Calculated properties

With r²SCAN+rVV10, we obtain for hexagonal cadmium manganese sulfide Cd2MnS3 (P63mc) (remark: not the ground state) a unit cell volume of 287.7 Å³ and a number of atoms in the cell of 12.
Calculations on ZnSi(OH)6 (P1) with r²SCAN+rVV10 yield a cell volume (28 atoms) of 190.7 Å³.
With DFT-LDA, we obtain for hexagonal In2SeS (P-6m2) a cell volume of 209.0 Å³, a number of formula units Z of 2 and a volume per atom of 26.13 Å³.
With PET-OMat-S (machine-learned potential), we obtain for tetragonal Al7N2P5 (I-4m2) a unit cell volume (Z = 2) of 484.2 Å³.
Calculations on monoclinic Co4PdMn intermetallic (Cm) with DFT (PBEsol) (remark: doubtful) yield a conventional cell volume (Z = 2) of 133.8 Å³.
Calculations on La8AgAuAl2 (I4/mmm) with HSE06 hybrid DFT yield a unit cell volume of 739.2 Å³, a number of formula units Z of 2 and a volume per atom of 30.80 Å³.
With DFT (PBEsol), we obtain for orthorhombic IrPtCuAl3 intermetallic (Cmmm) a conventional cell volume (48 atoms) of 653.1 Å³.
With rev-vdW-DF2, we obtain for monoclinic ZrTeSe2 (Pm) a conventional cell volume (Z = 2) of 203.5 Å³.